| compound | space group | case | functional | result |
|---|---|---|---|---|
| rock-salt TiN | Fm-3m | neutral N vacancy | r2SCAN with the RPA's correction | formation energy of a neutral vacancy of the highest-electronegativity element, including the random phase approximation correction 2.84 eV |
| Ni3AgSb8 | R-3, #148 | - | DFT (r2SCAN) | imaginary part of the interband dielectric function at 0.5 eV 73; imaginary part of the interband dielectric function at 0.75 eV 55; imaginary part of the interband dielectric function at 1 eV 50; imaginary part of the interband dielectric function at 1.25 eV 50; imaginary part of the interband dielectric function at 1.5 eV 42; imaginary part of the interband dielectric function at 2 eV 38 |